HSE run on orthorhombic V11Ru (No. 71) finished: DOS within ~0.4 eV of EF = 1.029 states/eV per atom
HSE run on monoclinic LiMg3Hf4Co6 (No. 6) finished: calculated energy gap = 0.00 eV
HSE run on triclinic C25H35NO4 (No. 1) finished: calculated energy gap = 4.54 eV
r²SCAN+rVV10 run on triclinic C18H14BrN (No. 1) finished: E_hull = 265 meV per atom, cohesion energy = 5.16 eV/atom, mass density = 1.53 g/cc
DD-RSH-CAM run on tetragonal ZnAs2 (No. 96), Ge_As center, Wyckoff position 8b at (0.17, 0.69, 0.45) finished: transition level ε(0/+) measured from the VBM = 0.19 eV, transition level ε(0/+) measured down from the CBM = 1.54 eV, transition level ε(-/0) measured from the VBM = 0.62 eV, transition level ε(-/0) measured down from the CBM = 1.10 eV
r²SCAN run on NaAg3Al2 (P6/mmm), (21-30) surface finished: specific surface energy = 0.95 J/m2
r²SCAN run on LaYbO3 perovskite finished: valence band edge splitting ΔEv between spin channels = 0.55 eV, conduction band edge splitting ΔEc between spin channels = 3.30 eV
r²SCAN+rVV10 run on monoclinic RbInPu2Br8 (No. 10) finished: net magnetic moment μ = 0.00 Bohr magnetons per atom